Zn15RuO16 (space group P1) / r²SCAN / volume of the unit cell (32 atoms): 383.7 Å³
RuB (ruthenium monoboride) (space group Immm) / PBEsol / unit cell volume (Z = 4): 80.90 Å³
NbGaGe (space group Fdd2) / r²SCAN+rVV10 / cell volume V (24 atoms): 387.1 Å³
LiH (lithium hydride) (space group P6_3/mmc) / MACE-MPA-0 (machine-learned potential) / unit cell volume (4 atoms): 38.24 Å³